At the r2SCAN level, BaCuF8Sr2 (P-1) (at 300 K) shows a median free path ℓ of the phonons that carry heat of 9.9 nm, a median group speed of heat-conducting phonon modes of 2.1 km/s and a median phonon scattering time for heat-carrying modes of 4.4 ps.
According to r2SCAN+rVV10, defect chalcopyrite mercury gallium selenide (I-4) (at 300 K) has a median free path ℓ of the phonons that carry heat of 94 nm, a median group speed of heat-conducting phonon modes of 1.7 km/s and a median phonon scattering time for heat-carrying modes of 42 ps.
At the r2SCAN level, O4SbSc (Cmmm) (at 300 K) shows a median free path ℓ of the phonons that carry heat of 64 nm, a median group speed of heat-conducting phonon modes of 4.2 km/s and a median phonon scattering time for heat-carrying modes of 15 ps.
At the r2SCAN level, Ag2SnGeS4 (Pmn21) (at 300 K) shows a median free path ℓ of the phonons that carry heat of 33 nm, a median group speed of heat-conducting phonon modes of 1.7 km/s and a median phonon scattering time for heat-carrying modes of 18 ps.
According to r2SCAN, As2Ca2Mn (Ibam) (at 300 K) has a median free path ℓ of the phonons that carry heat of 35 nm, a median group speed of heat-conducting phonon modes of 2.6 km/s and a median phonon scattering time for heat-carrying modes of 11 ps.
According to r2SCAN+U, AlCuFeO4 (P4122) (at 600 K) has a median free path ℓ of the phonons that carry heat of 16 nm, a median group speed of heat-conducting phonon modes of 3.7 km/s and a median phonon scattering time for heat-carrying modes of 3.6 ps.
According to r2SCAN, AgGa3As2Se2 (P-4m2) (at 300 K) has a median free path ℓ of the phonons that carry heat of 13 nm, a median group speed of heat-conducting phonon modes of 1.7 km/s and a median phonon scattering time for heat-carrying modes of 7.7 ps.
According to r2SCAN, β-Mg3As2 (P-3m1) (at 300 K) has a median free path ℓ of the phonons that carry heat of 8.9 nm, a median group speed of heat-conducting phonon modes of 2.9 km/s and a median phonon scattering time for heat-carrying modes of 2.6 ps.
At the r2SCAN+U level, CuNiF6 (R-3) (at 300 K) shows a median free path ℓ of the phonons that carry heat of 24 nm, a median group speed of heat-conducting phonon modes of 3.3 km/s and a median phonon scattering time for heat-carrying modes of 6.6 ps.
According to r2SCAN+rVV10, La2ScSe6Y (P21/c) (at 600 K) has a median free path ℓ of the phonons that carry heat of 4.0 nm, a median group speed of heat-conducting phonon modes of 1.5 km/s and a median phonon scattering time for heat-carrying modes of 2.6 ps.
According to r2SCAN+U, Cr2MnO8Te (Cmmm) (at 300 K) has a median free path ℓ of the phonons that carry heat of 92 nm, a median group speed of heat-conducting phonon modes of 4.3 km/s and a median phonon scattering time for heat-carrying modes of 20 ps.
According to r2SCAN+rVV10, Ba6Te5S (C2/m) (at 300 K) has a median free path ℓ of the phonons that carry heat of 35 nm, a median group speed of heat-conducting phonon modes of 1.6 km/s and a median phonon scattering time for heat-carrying modes of 17 ps.
At the r2SCAN level, In2MgP2 (P63/mmc) (at 300 K) shows a median free path ℓ of the phonons that carry heat of 18 nm, a median group speed of heat-conducting phonon modes of 2.3 km/s and a median phonon scattering time for heat-carrying modes of 7.7 ps.
At the r2SCAN level, Ca2MoO6Zn (P21/c) (at 300 K) shows a median free path ℓ of the phonons that carry heat of 15 nm, a median group speed of heat-conducting phonon modes of 3.2 km/s and a median phonon scattering time for heat-carrying modes of 3.8 ps.
According to r2SCAN+U, Mn3O4 (Pbcm) (at 600 K) has a median free path ℓ of the phonons that carry heat of 4.0 nm, a median group speed of heat-conducting phonon modes of 3.0 km/s and a median phonon scattering time for heat-carrying modes of 1.2 ps.
According to r2SCAN+rVV10, CaS5Sr4 (I4/mmm) (at 300 K) has a median free path ℓ of the phonons that carry heat of 47 nm, a median group speed of heat-conducting phonon modes of 2.7 km/s and a median phonon scattering time for heat-carrying modes of 17 ps.
According to r2SCAN+U, Ba2La2Mn4O11 (Cmmm) (at 300 K) has a median free path ℓ of the phonons that carry heat of 38 nm, a median group speed of heat-conducting phonon modes of 3.1 km/s and a median phonon scattering time for heat-carrying modes of 11 ps.
According to r2SCAN, B2MgO6Pt (R-3) (at 300 K) has a median free path ℓ of the phonons that carry heat of 95 nm, a median group speed of heat-conducting phonon modes of 3.6 km/s and a median phonon scattering time for heat-carrying modes of 24 ps.
According to r2SCAN, Au2S4Sr (I41/a) (at 300 K) has a median free path ℓ of the phonons that carry heat of 120 nm, a median group speed of heat-conducting phonon modes of 2.0 km/s and a median phonon scattering time for heat-carrying modes of 53 ps.
At the r2SCAN level, LiBaBS3 (P21/c) (at 300 K) shows a median free path ℓ of the phonons that carry heat of 14 nm, a median group speed of heat-conducting phonon modes of 2.3 km/s and a median phonon scattering time for heat-carrying modes of 5.4 ps.
At the r2SCAN+rVV10 level, BaSr2As4 (Fdd2) (at 300 K) shows a median free path ℓ of the phonons that carry heat of 27 nm, a median group speed of heat-conducting phonon modes of 2.0 km/s and a median phonon scattering time for heat-carrying modes of 14 ps.
At the r2SCAN level, BiMg2Na3O6 (C2/m) (at 300 K) shows a median free path ℓ of the phonons that carry heat of 29 nm, a median group speed of heat-conducting phonon modes of 3.4 km/s and a median phonon scattering time for heat-carrying modes of 7.7 ps.
According to r2SCAN, GaF3 (R-3c) (at 600 K) has a median free path ℓ of the phonons that carry heat of 10 nm, a median group speed of heat-conducting phonon modes of 3.3 km/s and a median phonon scattering time for heat-carrying modes of 2.9 ps.
At the r2SCAN level, Ca2F6Sr (I4/mmm) (at 300 K) shows a median free path ℓ of the phonons that carry heat of 12 nm, a median group speed of heat-conducting phonon modes of 3.1 km/s and a median phonon scattering time for heat-carrying modes of 4.2 ps.